Simulation summary

Calculations on LiBa4CuO4(CO3)2 (space group I-42m) with r²SCAN yield an electron density of states mass of 4.0 m_e, an effective density of conduction states at 300 K of 2e+20 per cm³, a distance to the next conduction band of 3.36 eV, a hole mass of 2.2 m_e, a hole density of states mass of 4.0 m_e and an effective density of valence states at 300 K of 2e+20 per cm³. With r2SCAN+U+rVV10, we obtain for PbHgMnCl₆ (space group P-31c) an electron density of states mass of 3.2 m_e, an effective density of conduction states at 300 K of 1.4e+20 per cm³, a distance to the next conduction band of its spin of 0.00 eV, a hole mass of 1.9 m_e, a hole density of states mass of 3.2 m_e and an effective density of valence states at 300 K of 1.4e+20 per cm³.